First-principles data

Task: estimate the r²SCAN result for monoclinic Sr₂CeIrO₆ in P2₁/c.
Answer: shear modulus 53.7 GPa, Young's modulus 144 GPa, Poisson ratio 0.34, density 7.10 g/cm³, hydrostatic bulk modulus 151 GPa and universal anisotropy index 0.64

Q: What does r²SCAN give for rhombohedral AgCuF₆ in R3̄?
A: The shear modulus is 29.5 GPa, the Young's modulus is 67.7 GPa, the Poisson ratio is 0.15, the density is 4.75 g/cm³, the hydrostatic bulk modulus is 27.3 GPa and the universal anisotropy index is 4.1.